DFT results

Within r²SCAN, Au3Rb2Fr (space group P4/mmm) is found to have a lattice parameter along the a axis of 4.185 Å and a c-axis lattice parameter of 12.49 Å.

Within r²SCAN, IrIn6O12 (space group R-3) is found to have a magnetic moment per atom of 0.0 μ_B/atom.

Within r²SCAN, RhCaGe2 (space group Cmcm) is found to have an orbital-resolved DOS at EF for Ca 3d (eV⁻¹ per Ca atom) of 0.27, an orbital-resolved DOS at EF for Rh 4d (eV⁻¹ per Rh atom) of 0.48, an orbital-resolved DOS at EF for Ge 4s (eV⁻¹ per Ge atom) of 0.066 and an orbital-resolved DOS at EF for Ge 4p (eV⁻¹ per Ge atom) of 0.32.

Within PET-MAD-S 1.6+D3(BJ) (machine-learned potential), AgYBaSe3 (space group Cmcm) is found to have a formation energy per atom of -1.8 eV/atom.

Within r²SCAN, Y2O2Te (space group Fddd) is found to have a formation energy per atom of -3.2 eV/atom.

InAl2P3 (space group I-4m2) was studied in GLLB-SC, where its calculated direct band gap equals 2.944 eV.

K2PtAs (space group Cmcm) was studied in G0W0 from r²SCAN, where its G0W0 electron lifetime at 2 eV equals 4.3 fs, its G₀W₀ IMFP for 2 eV electrons equals 1.51 nm, its G₀W₀ IMFP for 5 eV electrons equals 0.7 nm, its hot-hole lifetime at 2 eV (G0W0) equals 2.0 fs and its inelastic scattering length of holes at 2 eV in the G0W0 approximation equals 0.4 nm.

Cr on Cu's site in Cu2S (space group P43212) (in the growth that favours it most) was studied in r²SCAN with HSE06 band edges, where its E_form at the VBM (q = +3) equals 1.88 eV, its E_form at the VBM (q = +2) equals 1.37 eV, its E_form at the VBM (q = +1) equals 1.03 eV, its E_form at the VBM (q = 0) equals 1.99 eV and its E_form at the VBM (q = -1) equals 4.27 eV.

SmCsSe4 (space group P4/nbm) was studied in r²SCAN+rVV10 (remark: 4f levels left out), where its energy above hull (E_hull) equals 0.0 meV per atom and its theoretical density equals 5.54 g cm⁻³.

NpI4O12 (space group P4_2/n) was studied in r²SCAN+rVV10, where its μ_0M_s equals 0.14 T.

The (10-11) surface of PbNb3S6 (space group P63/mcm) (ending in S over Nb, S and Pb) was studied in r²SCAN, where its electron work function equals 4.1 eV.

CoVSi (space group F-43m) was studied in r²SCAN, where its lattice vibrational free energy at 50 K equals 54 meV per atom, its lattice vibrational free energy at 100 K equals 54 meV per atom, its lattice vibrational free energy at 200 K equals 46 meV per atom, its lattice vibrational free energy at 298 K equals 30 meV per atom, its lattice vibrational free energy at 600 K equals -59 meV per atom and its lattice vibrational free energy at 1000 K equals -234 meV per atom.